Calculated properties

Task: estimate the DFT (r2SCAN) result for LiBe₄As₃ [R3m].
Answer: conventional cell volume (hexagonal axes, 24 atoms) 350.6 Å³

Q: What does DFT (PBEsol) give for CaZrRhAl [F4̄3m]?
A: The conventional cell volume is 285.6 Å³ and the number of formula units Z is 4.

Task: estimate the MACE-MPA-0 (machine-learned potential) result for Mo₂RuNiSi₂ [Ima2].
Answer: conventional cell volume 747.8 Å³ and number of formula units Z 8

Task: estimate the DFT (PBEsol) result for Sc₃Al₂BN₆ [C2/m].
Answer: conventional cell volume (24 atoms) 249.8 Å³

Q: What does PET-MAD-S 1.6 (machine-learned potential) give for NaIn₃ [Pm3̄m]?
A: The conventional cell volume (Z = 1) is 100.5 Å³.

Q: What does PET-OMat-S (machine-learned potential) give for FePtPdNi [Pmmm]?
A: The conventional cell volume (4 atoms) is 54.36 Å³.

Task: estimate the DFT (PBEsol) result for HgGa4As4Se [R3m].
Answer: conventional cell volume (hexagonal axes) 711.0 Å³ and number of formula units Z 3

Task: estimate the r2SCAN+U result for LiMnAsO4 [Pc].
Answer: conventional cell volume (14 atoms) 183.8 Å³ and volume per atom 13.13 Å³

Q: What does MACE-MPA-0 (machine-learned potential) give for LaAgO [P4/nmm]?
A: The conventional cell volume (Z = 2) is 127.7 Å³.

Task: estimate the r2SCAN+SOC result for Ti3AlC2 [P63/mmc].
Answer: conventional cell volume 152.0 Å³ and number of formula units Z 2

Task: estimate the DFT-LDA result for RbAuSe [Cmcm].
Answer: conventional cell volume (12 atoms) 350.6 Å³

Q: What does r2SCAN+rVV10 give for Th₂AsTe₂ [P3̄m1]?
A: The conventional cell volume (Z = 1) is 171.1 Å³.

Task: estimate the DFT (PBE) result for Li₂AgAl₃O₆ [C2/m].
Answer: conventional cell volume 227.5 Å³ and number of atoms in the cell 24

Task: estimate the DFT (r2SCAN) result for Ag8ZnAl4 [C2/m].
Answer: conventional cell volume (Z = 2) 423.3 Å³

Task: estimate the DFT (r2SCAN) result for strontium orthosilicate [P2₁/m].
Answer: conventional cell volume (14 atoms) 207.2 Å³

Q: What does PET-OMAD-S+D3(BJ) (machine-learned potential) give for B₂AsSb [P4̄m2]?
A: The conventional cell volume is 60.94 Å³ and the number of formula units Z is 1.

Q: What does PET-OMat-S (machine-learned potential) give for MgZn₄S₅ [Imm2]?
A: The conventional cell volume is 415.3 Å³ and the number of formula units Z is 2.

Q: What does DFT (r2SCAN) give for CaPd₂As₂ [P4/mmm]?
A: The conventional cell volume (5 atoms) is 95.95 Å³.

Task: estimate the hybrid DFT (HSE06) result for Cu₂Al₂TeS₃ [C2].
Answer: conventional cell volume 330.9 Å³ and number of formula units Z 2

Task: estimate the PET-OMat-S (machine-learned potential) result for Sc₂MnCo₃ [P3̄m1].
Answer: conventional cell volume 83.87 Å³ and number of atoms in the cell 6

Task: estimate the DFT (PBEsol) result for TiAg₂ [P6/mmm].
Answer: conventional cell volume (Z = 1) 49.41 Å³ and volume per atom 16.47 Å³

Task: estimate the r2SCAN+rVV10 result for HfMoTe [P4/nmm].
Answer: conventional cell volume (Z = 2) 130.9 Å³

Q: What does r2SCAN+rVV10 give for Ta₂S₅ [P2₁/m]?
A: The conventional cell volume is 540.4 Å³, the number of formula units Z is 4 and the volume per atom is 19.30 Å³.

Task: estimate the DFT (PBEsol) result for Ge₃Si [P6₃mc].
Answer: conventional cell volume 177.1 Å³ and number of formula units Z 2

Q: What does DFT (PBEsol) give for HfTiNbVO8 [Cm]?
A: The conventional cell volume is 295.0 Å³ and the number of formula units Z is 2.

Task: estimate the r2SCAN+rVV10 result for MgSO4·11H2O [P-1].
Answer: conventional cell volume (Z = 2) 674.7 Å³

Q: What does DFT (PBEsol) give for Cs₄BeAs₂ [R3̄m]?
A: The conventional cell volume (hexagonal axes, Z = 3) is 864.6 Å³.

Q: What does SOGGA give for CdGa₄As₄Te [R3m]?
A: The conventional cell volume (hexagonal axes, Z = 3) is 730.7 Å³.

Task: estimate the DFT (r2SCAN) result for SrBe₂N₂ [P4/mbm].
Answer: conventional cell volume (10 atoms) 120.0 Å³

Task: estimate the DFT (PBE) result for Hf2O(BO3)2 [Immm].
Answer: conventional cell volume (22 atoms) 279.8 Å³

Q: What does AM05 give for Ni2MnIn [Fm-3m]?
A: The conventional cell volume is 213.8 Å³, the number of formula units Z is 4 and the volume per atom is 13.36 Å³.

Q: What does r2SCAN+rVV10 give for K₃O(NO₂) [Pmm2]?
A: The conventional cell volume (Z = 1) is 135.0 Å³.